BaLaTi2N5 [P4/mmm] (+1.5% uniaxial strain along [001], other dimensions held) was studied in DFT-PBEsol, where its reflectance (589 nm) equals 28.65 %, its index of refraction at 589 nm equals 2.927, its optical extinction coefficient at a wavelength of 589 nm equals 0.994, its index of refraction at 193 nm equals 2.062 and its optical extinction coefficient at a wavelength of 193 nm equals 1.248.
Mo6RuNb [P4/mmm] was studied in DFT-r2SCAN, where its reflectance (589 nm) equals 64.03 %, its index of refraction at 589 nm equals 3.938 and its index of refraction at 193 nm equals 0.985.
Within DFT-r2SCAN, VZn2Se2S2 [P-4] (2 + 2 superlattice) is found to have a reflectance (589 nm) of 22.13 %, an index of refraction at 589 nm of 2.716, an optical extinction coefficient at a wavelength of 589 nm of 0.376, an index of refraction at 193 nm of 2.061 and an optical extinction coefficient at a wavelength of 193 nm of 1.081.
Sn2CrHf6 [P-62m] was studied in r2SCAN+rVV10, where its reflectance (589 nm) equals 49.44 %, its index of refraction at 589 nm equals 3.271, its optical extinction coefficient at a wavelength of 589 nm equals 2.764, its index of refraction at 193 nm equals 1.556 and its optical extinction coefficient at a wavelength of 193 nm equals 2.073.
Within AM05, PdNb5 [P4/mmm] is found to have a reflectance (589 nm) of 65.48 %, an index of refraction at 589 nm of 2.862, an optical extinction coefficient at a wavelength of 589 nm of 4.271, an index of refraction at 193 nm of 0.825 and an optical extinction coefficient at a wavelength of 193 nm of 2.733.
ordered Zr0.5Ti0.5Ni2Si6 [C2/m] was studied in DFT-PBEsol, where its reflectance (589 nm) equals 53.03 %, its index of refraction at 589 nm equals 3.780, its optical extinction coefficient at a wavelength of 589 nm equals 3.057, its index of refraction at 193 nm equals 1.484 and its optical extinction coefficient at a wavelength of 193 nm equals 2.818.
In experiments on unstrained Cu2ZnSnS4 (I-4), the refractive index is 2.812 (at 619.9 nm, 300 K, spectroscopic ellipsometry). copper zinc tin sulfide (Cu2ZnSnS4) [Ama2] (+2.4% uniaxial strain along [100]) was studied in DFT-PBEsol, where its reflectance (589 nm) equals 25.11 %, its index of refraction at 589 nm equals 2.783, its optical extinction coefficient at a wavelength of 589 nm equals 0.745, its index of refraction at 193 nm equals 2.135 and its optical extinction coefficient at a wavelength of 193 nm equals 2.108.
Within DFT-PBEsol, Al3Ni2Pt [P4/mmm] (on the lattice of MnNi2Al3) is found to have a reflectance (589 nm) of 39.68 %, an index of refraction at 589 nm of 2.215, an optical extinction coefficient at a wavelength of 589 nm of 2.086, an index of refraction at 193 nm of 1.917 and an optical extinction coefficient at a wavelength of 193 nm of 2.161.
Within MGGAC, WAs [Pnma] is found to have a reflectance (589 nm) of 50.85 %, an index of refraction at 589 nm of 3.519, an optical extinction coefficient at a wavelength of 589 nm of 2.867, an index of refraction at 193 nm of 2.369 and an optical extinction coefficient at a wavelength of 193 nm of 2.565.
Within DFT-r2SCAN, Nb5MoSi2 [P-4m2] is found to have a reflectance (589 nm) of 56.27 %, an index of refraction at 589 nm of 3.823, an optical extinction coefficient at a wavelength of 589 nm of 3.421, an index of refraction at 193 nm of 1.755 and an optical extinction coefficient at a wavelength of 193 nm of 2.453.
Within DFT-PBEsol, PtNi3Ge2 [P4mm] is found to have a reflectance (589 nm) of 53.41 %, an index of refraction at 589 nm of 3.238, an optical extinction coefficient at a wavelength of 589 nm of 3.137, an index of refraction at 193 nm of 1.687 and an optical extinction coefficient at a wavelength of 193 nm of 2.005.